Simulation summary

formula	symmetry	method	remark	result
monoclinic Mg3Ga4Al2Te12	No. 5	r2SCAN meta-GGA	-	unit cell volume (Z = 2) 1376 Å³
tetragonal Ti2Au3	No. 129	r2SCAN meta-GGA	-	unit cell volume (10 atoms) 168.6 Å³
tetragonal BaLa2InN	No. 123	PET-OMat-S (machine-learned potential)	-	unit cell volume (5 atoms) 148.7 Å³
Ni4B3	Pnma	DFT (PBEsol)	-	unit cell volume 228.4 Å³; number of formula units Z 4; volume per atom 8.159 Å³
β1-Cu3Al	No. 225	DFT (PBEsol)	-	unit cell volume (16 atoms) 191.9 Å³
rhombohedral Ba2SBr2	No. 166	DFT-LDA	-	unit cell volume (hexagonal axes) 508.0 Å³; number of formula units Z 3; volume per atom 33.87 Å³
hexagonal ThAlSi2	No. 187	r2SCAN meta-GGA	-	unit cell volume 177.6 Å³; number of formula units Z 2; volume per atom 22.20 Å³
Li4OBrI	I4mm	SevenNet-l3i5 (machine-learned potential)	doubtful: it relaxed to a cell whose proportions differ from the given one's by over 8%	unit cell volume 264.1 Å³; number of formula units Z 2; volume per atom 18.87 Å³
hexagonal PtZn3	No. 187	optPBE-vdW	-	unit cell volume 61.58 Å³; number of formula units Z 1; volume per atom 15.39 Å³
trigonal PdHfSe2S2	No. 164	r2SCAN+rVV10	-	unit cell volume 133.6 Å³; number of formula units Z 1
rhombohedral Sc2Se2Te	No. 160	rev-vdW-DF2	-	unit cell volume (hexagonal axes) 381.6 Å³; number of formula units Z 3
triclinic C11H13NO3S	No. 2	r2SCAN+rVV10	-	unit cell volume 525.5 Å³; number of formula units Z 2; volume per atom 9.060 Å³
Hf5Sn3	P63/mcm	DFT (PBEsol)	-	unit cell volume (Z = 2) 340.8 Å³
orthorhombic PbSn3O8	No. 65	DFT (PBE)	-	unit cell volume 314.3 Å³; number of atoms in the cell 24
Sc4Te3SeCl4	Fmm2	r2SCAN+D3(BJ)	-	unit cell volume 1324 Å³; number of atoms in the cell 48
rhombohedral K2InBiBr6	No. 146	DFT (PBEsol)	-	unit cell volume (hexagonal axes) 1130 Å³; number of formula units Z 3
Cu3Sc2InO6	C2/m	DFT (PBEsol)	-	unit cell volume (24 atoms) 310.4 Å³
KSr2NSe	P4/mmm	MS2	-	unit cell volume 135.5 Å³; number of formula units Z 1
tetragonal Fe6Rh2N	No. 139	r2SCAN meta-GGA	-	unit cell volume (Z = 2) 217.4 Å³
rock-salt InN	Fm-3m	revTPSS	-	unit cell volume 102.3 Å³; number of formula units Z 4; volume per atom 12.78 Å³
monoclinic LiAl(CN2)2	No. 12	HSE06 hybrid DFT	-	unit cell volume 157.3 Å³; number of formula units Z 2; volume per atom 9.830 Å³
rhombohedral CuAuO2	No. 166	AM05	-	unit cell volume (hexagonal axes) 170.2 Å³; number of formula units Z 3
orthorhombic Li2Ba2AsBi	No. 38	PET-OMAD-S (machine-learned potential)	-	unit cell volume 1409 Å³; number of atoms in the cell 48
monoclinic Ce2UNpN4	No. 10	r2SCAN meta-GGA	-	unit cell volume (Z = 1) 124.6 Å³
CsGeOF	Pna21	HSEsol	-	unit cell volume 397.8 Å³; number of formula units Z 4
tetragonal WMoPt4	No. 123	TPSS	-	unit cell volume 91.60 Å³; number of formula units Z 1
monoclinic Ra2SrMoO6	No. 12	r2SCAN+U	-	unit cell volume (20 atoms) 326.4 Å³; volume per atom 16.32 Å³
hexagonal GaB5N6	No. 189	GFN1-xTB (tight binding)	doubtful: it relaxed to a cell whose proportions differ from the given one's by over 8%	unit cell volume 127.4 Å³; number of formula units Z 1
orthorhombic Cd3BeS2Te2	No. 25	PET-MAD-S 1.6 (machine-learned potential)	-	unit cell volume (8 atoms) 213.7 Å³
Na3CoO3	P-1	DFT (PBE)	-	unit cell volume (14 atoms) 198.1 Å³
rhombohedral BaSiF6	No. 166	HSE06 hybrid DFT	-	unit cell volume (hexagonal axes, 24 atoms) 319.7 Å³
BeZnTe2	I-42d	MS0	-	unit cell volume 402.1 Å³; number of atoms in the cell 16; volume per atom 25.13 Å³